Calculated properties

Ti7Ru9Sn4 [I-4, no. 82] by DFT (r2SCAN) => shear modulus G 105 GPa, elastic modulus 269 GPa